{"formula": "ZrTiGe2O8", "sg": "Immm", "xc": "MACE-MPA-0 (machine-learned potential)", "conventional cell volume (24 atoms) [Å³]": 261.4}
{"formula": "LuSc3B8", "sg": "P6/mmm", "xc": "GGA-PBEsol", "conventional cell volume (12 atoms) [Å³]": 121.1, "volume per atom [Å³]": 10.09}
{"formula": "orthorhombic elemental iodine", "sg": "Cmce", "xc": "rev-vdW-DF2", "conventional cell volume (8 atoms) [Å³]": 328.6}
{"formula": "La2GeCl2", "sg": "R-3m", "xc": "rev-vdW-DF2", "conventional cell volume (hexagonal axes) [Å³]": 455.5, "number of atoms in the cell": 15}
{"formula": "ThPt2CdBi2", "sg": "I-42d", "xc": "r²SCAN+rVV10", "conventional cell volume [Å³]": 610.8, "number of atoms in the cell": 24, "volume per atom [Å³]": 25.45}
{"formula": "dibismuth tritelluride (Bi2Te3)", "sg": "P-3m1", "xc": "r²SCAN+rVV10", "conventional cell volume (5 atoms) [Å³]": 178.3, "volume per atom [Å³]": 35.66}
{"formula": "Ta2NbMo3", "sg": "P4/mmm", "xc": "r²SCAN", "conventional cell volume (Z = 1) [Å³]": 99.84}
{"formula": "Pb2Hg4SSe5", "sg": "P3m1", "xc": "SOGGA11", "conventional cell volume (12 atoms) [Å³]": 422.1}
{"formula": "ScNb3WSe8", "sg": "P63/mmc", "xc": "r²SCAN", "conventional cell volume [Å³]": 562.4, "number of atoms in the cell": 26}
{"formula": "Zr4VZn3", "sg": "P4/mmm", "xc": "r²SCAN", "conventional cell volume (8 atoms) [Å³]": 149.4}
{"formula": "chalcopyrite AgAlS2", "sg": "I-42d", "xc": "MS0", "conventional cell volume [Å³]": 340.1, "number of formula units Z": 4}
{"formula": "Al3InN4", "sg": "Amm2", "xc": "r²SCAN", "conventional cell volume [Å³]": 193.4, "number of formula units Z": 2}
{"formula": "SrZnSbAs", "sg": "Pnma", "xc": "r²SCAN", "conventional cell volume (16 atoms) [Å³]": 407.0, "volume per atom [Å³]": 25.44}
{"formula": "Ag5SbPON", "sg": "P1", "xc": "r²SCAN+rVV10", "conventional cell volume [Å³]": 1214, "number of atoms in the cell": 72}
{"formula": "LaFCl2", "sg": "P63/mmc", "xc": "rev-vdW-DF2", "conventional cell volume [Å³]": 191.4, "number of atoms in the cell": 8}
{"formula": "CdCN2", "sg": "I-42d", "xc": "optB88-vdW", "conventional cell volume [Å³]": 543.3, "number of formula units Z": 8}